compound	symmetry	functional	result
Ni₂Ba₃O₆	I4/mmm	r²SCAN+U	logarithmic derivative of the magnetic moment with respect to volume 1.47; bulk modulus under hydrostatic loading 96.5 GPa
C₃H₁₄FInN₂O₆P₂	P-1	r²SCAN+rVV10	elastic stiffness C11 81.0 GPa; elastic stiffness C12 21.8 GPa; elastic stiffness C13 31.9 GPa; elastic stiffness C22 32.8 GPa; elastic stiffness C23 23.4 GPa; elastic stiffness C33 34.2 GPa